hexagonal As2 Ba1 Sr1(11-20) surface (P-62m, no. 189), outermost layer Sr, subsurface 2 Sr, from the bulk band edges by r2SCAN+rVV10 → valence band maximum below the vacuum level 2.21 eV